First-principles data

According to r²SCAN, FeSi (C2/m) has a net moment per formula unit of 1.5 μB.

At the r²SCAN level, Pt4AgGe (P-1) shows a magnetic moment per formula unit of 0.00 μB.

At the r²SCAN level, Zn2V3O8 (P31c) shows a net magnetic moment of 3.00 μB/formula unit.

At the LDA level, PtHgTl (P-62m) shows a magnetic moment per formula unit of 0.00 μB.

According to PBEsol, GdZn2Al2 (Fmmm) (remark: another spin order may be lower) has a total spin moment of 7.04 μB/formula unit.

According to r²SCAN, SmGa2 (P6/mmm) (remark: 4f moments left out) has a total magnetic moment of 0.00 μB per formula unit.

At the r²SCAN+rVV10 level, Au2RuTe3 (P6_3/mmc) shows a net moment per formula unit of 0.00 μB.

According to PBE+U, Sr3NiO4F (I4/mcm) has a total magnetic moment of 0.00 μB/formula unit.

According to PBE, MnCo2NiAl4 (Cmmm) (remark: another spin order may be lower) has a total magnetic moment of 0.72 μB per formula unit.

At the WC level, VCo7 (P-6m2) (remark: doubtful) shows a total magnetic moment of 7.65 μB/formula unit.

According to r²SCAN+rVV10, TaPt3 (Pmmn) has a total spin moment of 0.00 μB/formula unit.

According to r²SCAN, Mg3CoO6 (R-3) (remark: another spin order may be lower) has a net moment per formula unit of 3.00 μB.